Simulation summary

1. Cs2IrCl4Br2 (space group I4/mmm), (100) surface, 3.7 Å film: r²SCAN net magnetic moment μ 0.1 μB per atom
2. Cl12GePu7 (space group R-3, No. 148): r²SCAN+U net magnetic moment μ 2.0 μB per atom
3. Ba3O9Ta2V (space group P-3m1, No. 164): r²SCAN+U net magnetic moment μ 0.0 μB per atom
4. La2SnSe (space group R-3m): HSE net magnetic moment μ 0.0 μB per atom
5. Sr2Ca3Zn2 (space group C2/m): r²SCAN net magnetic moment μ 0.1 μB per atom
6. O5Sc2Zr (space group Cc, No. 9): r²SCAN net magnetic moment μ 0.0 μB per atom
7. AgBr6NpTl (space group P-31c, No. 163): r²SCAN+U net magnetic moment μ 0.3 μB per atom
8. CCr2Mg (space group P63/mmc, No. 194): r²SCAN net magnetic moment μ 0.0 μB per atom
9. CdNi2Pt3 (space group P4/mmm, No. 123): vdW-DF-C09 net magnetic moment μ 0.3 μB per atom
10. CoMgP4W2 (space group Pnnm, No. 58): r²SCAN+rVV10 net magnetic moment μ 0.0 μB per atom
11. OTa (space group Pm-3m, No. 221): r²SCAN net magnetic moment μ 0.0 μB per atom
12. BaPtPuO6 (space group P-31c): r²SCAN net magnetic moment μ 0.2 μB per atom
13. AsSb3Ta5 (space group Cm, No. 8): r²SCAN+rVV10 net magnetic moment μ 0.0 μB per atom
14. Zr2FeP2 (space group C2/m): r²SCAN net magnetic moment μ 0.0 μB per atom
15. Ti3Pd4Zn4 (space group Immm): r²SCAN net magnetic moment μ 0.0 μB per atom
16. CrHf2Mn3 (space group R-3m, No. 166), (10-10) in-plane biaxial strain of +1.2%: GGA-PBEsol net magnetic moment μ 0.3 μB per atom